Calculated properties

Task: estimate the r2SCAN with HSE06 band edges result for hydrogen in an interstitial position (H_i) in monoclinic ZrCaSi2O7 (space group C2, no. 5) (remark: further charges may be stable).
Answer: (+/-) CTL above the VBM 4.55 eV and (+/-) CTL below the CBM 2.04 eV

Q: What does r2SCAN+rVV10 give for C5H10BrN3O (space group P-1)?
A: The K_0 is 14 GPa.

Task: estimate the r2SCAN meta-GGA result for monoclinic MoTa2N5 (space group C2, no. 5).
Answer: magnetic moment 0.0 μ_B/atom

Task: estimate the HSE06 with spin-orbit coupling result for trigonal Bi2AsTe2SI3 (space group P3m1, no. 156).
Answer: HSE06 band-gap energy (SOC included) 0.27 eV, VBM spin splitting (HSE06) 136 meV, HSE06 spin-splitting energy ΔE at the CBM 417 meV, linear spin-splitting coefficient at the conduction band minimum (HSE06) 2.54 eV Å, Rashba contribution to the spin texture at the conduction band edge (HSE06) 100 % and single-axis share of the spin texture at the conduction band minimum in HSE06 50 %

Q: What does r2SCAN+U give for monoclinic VTaO4 (space group P2_1/c, no. 14) (at a temperature of 300 K)?
A: The cubic-to-harmonic force ratio in percent at classical thermal displacements is 15, the 4ph percentage of the scattering rate of heat-carrying modes is 8 and the percentage of κ_lat carried by phonon coherences is 4.

Task: estimate the r2SCAN+U+rVV10 result for Rb2LiCrI6 (space group C2/m).
Answer: electron effective mass m* 3.90 m0

Q: What does r2SCAN meta-GGA give for a neutral carbon vacancy (VC) in tetragonal yttrium nickel borocarbide (space group I4/mmm, no. 139) (C-rich growth conditions)?
A: The unrelaxed formation energy E_f is 1.03 eV and the net moment change is 0.0 μB.

Q: What does r2SCAN meta-GGA give for orthorhombic Rh3NiV2 (space group Cmmm, no. 65)?
A: The mean Bader charge on vanadium atoms is 1.18 e, the mean Bader charge on nickel atoms is -0.12 e and the mean Bader charge on rhodium atoms is -0.75 e.

Task: estimate the r2SCAN+rVV10 shifted to the HSE06 gap result for 2H-LaBr2 (space group P63/mmc).
Answer: calculated absorption threshold measured from the band-gap energy 0.58 eV, E_onset (direct absorption, α = 10/μm) 1.80 eV and ideal solar cell efficiency for a 0.5 μm thick absorber with direct absorption only 17.0 %

Q: What does r2SCAN+rVV10 with HSE06 band edges give for F-43m CdSe(110) on Pm-3m Mg3NF3(100)?
A: The ΔE_v (CdSe relative to Mg3NF3) is 1.31 eV and the ΔE_c (CdSe relative to Mg3NF3) is -2.79 eV.

Q: What does G0W0+BSE give for rhombohedral RbBrCl2 (space group R-3m, no. 166) (under biaxial strain of +1% in the (0001) plane)?
A: The electron–hole binding energy of the lowest direct excitonic state is 2.723 eV and the lowest optically allowed excitonic transition energy is 4.384 eV.

Task: estimate the r2SCAN meta-GGA result for a small hole polaron in orthorhombic GaZnON (space group Pca2_1, no. 29) (remark: no self-trapped carrier was found).
Answer: self-trapping energy 0.00 eV